Formula, Space group, Method, Frohlich constant for electrons, Polaron binding energy E_pol (electron) [meV], Electron polaron effective mass [mₑ], Fröhlich coupling constant α for holes, Hole polaron binding energy [meV], Effective LO phonon energy ħω_LO [meV]
LiInSe2, Pna21, r2SCAN+rVV10 and r2SCAN, 0.713, 21, 0.28, 1.43, 44, 30
Cu2CdSiTeSe3, Cm, r2SCAN meta-GGA, 0.202, 4.7, 0.11, 0.466, 11, 23